Simulation summary

monoclinic Cr$_{5}$Te$_{8}$ by MACE-MPA-0 (machine-learned potential) -> cell volume V 670.9 Å³, number of atoms in the cell 26
NiCu$_{2}$Hf in No. 31 by PBEsol -> cell volume V 106.0 Å³, number of formula units Z 2